Simulation summary

1. CrVW2O8 in No. 65: HSE06 calculated smallest direct gap 0.98 eV
2. Ca3NiMnO6 in No. 167: HSE06 calculated smallest direct gap 4.22 eV
3. Zn3MnSe4 in No. 215: HSE06 calculated smallest direct gap 2.41 eV
4. NaCo(SO4)2 in No. 12: HSE06 calculated smallest direct gap 2.28 eV